Calculated properties

tetragonal MnIn$_2$F$_4$ [#139] by r2SCAN+U → closest Mn–F contact distance 2.11 Å, closest In–F contact distance 2.60 Å
ScZnGaSn [Pmmm] by DFT-r2SCAN → Sc 3d PDOS at E$_F$ (states/eV/Sc atom) 0.67, Zn 3d PDOS at E$_F$ (states/eV/Zn atom) 0.010, Ga 4s PDOS at E$_F$ (states/eV/Ga atom) 0.12, Ga 4p PDOS at E$_F$ (states/eV/Ga atom) 0.26, Sn 5s PDOS at E$_F$ (states/eV/Sn atom) 0.059, Sn 5p PDOS at E$_F$ (states/eV/Sn atom) 0.30
Y4GeBiSe2 [Imma] by PET-MAD-S 1.6 (machine-learned potential) → V/N 26.5 Å^3/atom
orthorhombic SrPbHf$_2$S$_6$ [#44] by DFT-r2SCAN → average high-frequency dielectric constant 8.525, polarization-averaged long-wavelength refractive index 2.920
tetragonal Mg$_4$Rh$_3$Ag [#139] by DFT-r2SCAN → G-modulus 57.7 GPa, E-modulus 148 GPa, transverse contraction ratio 0.28, ρ 6.95 g/cm3, K 112 GPa, universal anisotropy factor A$_U$ 0.34
trigonal Y$_3$PdZn$_3$Ge$_2$ [#157], neutral v$_{\mathrm{Y}}$, 54 atoms/cell by DFT-r2SCAN → density of states within about 0.4 eV of the Fermi energy 0.383 states/eV per atom
orthorhombic ordered Mg$_{0.25}$Hg$_{0.75}$Se$_{0.25}$Te$_{0.75}$ [#25] by DFT-PBEsol → incompressibility 42 GPa
ScZrFeSi2 [C2/m] by DFT-r2SCAN → single-crystal elastic constant C46 2.3 GPa
tetragonal Y$_2$Rh$_3$PdGe$_4$ [#115] by DFT-r2SCAN → 4s-projected electron count per Ge site in the occupied bands 1.3, barycentre of the filled part of the Ge 4s band referenced to the Fermi energy -9.37 eV, 4p-projected electron count per Ge site in the occupied bands 2.8, barycentre of the filled part of the Ge 4p band referenced to the Fermi energy -3.65 eV
cubic La$_3$YO [#221], under 0.5 GPa pressure by r2SCAN+SOC → V/N 27.7 Å^3/atom
cubic Mn$_3$AlC [#221] by DFT-r2SCAN → G-modulus 78.0 GPa, E-modulus 192 GPa, transverse contraction ratio 0.23, ρ 5.46 g/cm3, K 118 GPa, universal anisotropy factor A$_U$ 0.39
Ti6ZnSb2 [P-62m] by DFT-r2SCAN → absorptive part of the interband relative permittivity at 0.5 eV 49, absorptive part of the interband relative permittivity at 0.75 eV 44, absorptive part of the interband relative permittivity at 1 eV 33, absorptive part of the interband relative permittivity at 1.25 eV 30, absorptive part of the interband relative permittivity at 1.5 eV 25, absorptive part of the interband relative permittivity at 2 eV 19
α-quartz silicon(IV) oxide [#154], N$_{\mathrm{O}}$-Cu$_{\mathrm{i}}$ complex by PBE0 (remark: the host may rearrange around N_O–Cu_i(-2); the host may rearrange around Cu_i(-1)) → binding energy E$_b$ (energy cost of separating the pair) for N$_{\mathrm{O}}^{1-}$ + Cu$_{\mathrm{i}}^{1-}$ -> (N$_{\mathrm{O}}$-Cu$_{\mathrm{i}}$)$^{2-}$ 0.40 eV
B-ditantalum pentoxide by DFT-r2SCAN → electron density-of-states effective mass 5.9 m₀, conduction-band effective DOS at 300 K 3.6e+20 per cm³, energy offset of the second conduction band from the first 0.23 eV, m$_h$ 4.0 m₀, density-of-states mass m$_d$* for holes 4.7 m₀, effective DOS N$_v$ (T = 300 K) 2.6e+20 per cm³
orthorhombic SiTeS [#24] by DFT-PBEsol (remark: doubtful) → ε(0) 10.1
CuPt-ordered InAs$_{0.5}$P$_{0.5}$ by r2SCAN+rVV10 → B/G ratio 2.09, v$_l$ 4.53 km/s, shear wave velocity 2.44 km/s, Debye-averaged speed of sound 2.73 km/s, Debye temperature θ$_D$ 272 K, κ$_{ph}$,min 0.59 W/(m K)